With r²SCAN with HSE06 band edges, we obtain for a film of ErAu₂ on AlGaSb₂ (001) (remark: this method failed its lab check; 4f levels left out) an n-type barrier height of 0.23 eV and a p-type barrier height of 0.61 eV. Calculations on I41md NbAs(101) on R-3 CaSnF6(01-12) with r²SCAN+rVV10 with HSE06 band edges (remark: this method failed a lab check: a barrier's change between two metals on one substrate) yield an n-type barrier height of 0.818 eV and a p-type barrier height of 7.15 eV. Calculations on a film of Pb on H-terminated diamond (110) with r²SCAN with HSE06 band edges (remark: this method failed its lab check) yield an n-type barrier height of 4.90 eV and a p-type barrier height of 0.40 eV. With r²SCAN with HSE06 band edges, we obtain for V on InGaAs2(110) (remark: this method failed a lab check: a barrier's change between two contacts on one III–V crystal; this method failed a lab check: a barrier's change between two nitrides or other such compounds on Si or Ge) an n-type barrier height of 0.00 eV and a p-type barrier height of 0.52 eV. With r²SCAN+rVV10 with HSE06 band edges, we obtain for BaO-terminated BaZrO₃ (001) covered by AgMg (110) an n-type barrier height of 1.33 eV. With r²SCAN+rVV10 with HSE06 band edges, we obtain for a cubic Cu (100)/monoclinic Ca₃V₂O₈ (112̄) Schottky contact (remark: this method failed a lab check: a barrier's change between two metals on one substrate) an n-type barrier height of 0.752 eV and a p-type barrier height of 4.25 eV. Calculations on Pm-3m CoAl(100) on Pbca PdS2(001) with r²SCAN+rVV10 with HSE06 band edges (remark: this method failed a lab check: a barrier's change between two metals on one substrate) yield an n-type barrier height of 0.286 eV and a p-type barrier height of 0.620 eV. With r²SCAN+rVV10 with HSE06 band edges, we obtain for P63/mmc NbSe2(0001) on P63mc CdS(10-10) (remark: this method failed a lab check: a barrier's change between two metals on one substrate) an n-type barrier height of 1.26 eV and a p-type barrier height of 0.928 eV.